## ReTc2N (space group P-6m2, no. 187)
r2SCAN results
magnitude of the Tc quadrupole coupling constant: 15.4 MHz
highest Tc NQR frequency: 2.56 MHz
Vzz(N): 0.85 ×10²¹ V/m²
nitrogen electric field gradient (EFG) asymmetry parameter: 0.00
magnitude of the N quadrupole coupling constant: 0.419 MHz
highest N NQR frequency: 0.315 MHz

## film of trigonal Nd2O2Se(0001) on rhombohedral CuAlO2(01-12)
r²SCAN+rVV10 with HSE06 band edges results
remark: 4f levels left out
valence band discontinuity ΔEv (positive if higher in Nd2O2Se): 0.10 eV
conduction band discontinuity ΔEc (positive if higher in Nd2O2Se): -0.41 eV

## ZnC (space group P63/mmc, no. 194)
HSE06 results
calculated Eg: 0.00 eV

## CaNiAu (space group Imma)
r2SCAN results
formation energy per atom: -0.44 eV atom⁻¹

## LiGa4GeSb3 (space group P-43m)
r²SCAN+D4 results
ρ_calc: 5.41 g/cm^3
decomposition energy (negative if stable): 0 meV atom⁻¹

## La8PdZn2 (space group C2/m)
r2SCAN results
bare intraband plasma frequency ħω_p: 2.37 eV
minimum unscreened ħω_p over polarizations: 2.04 eV
first (lowest) plasmon energy: 10.65 eV
−ε1/ε2 at 633 nm: 0.51
solar absorptance of an opaque sample: 33 %
visible transmittance T_vis at a film thickness of 10 nm: 21 %

## CdAl4O7 (space group C2/c, no. 15)
r2SCAN results
static dielectric constant: 9.5

## CrTc2C2 (space group P63/mmc, no. 194), (20-25) slab, no spin
r2SCAN results
γ_surf: 3.39 J m⁻²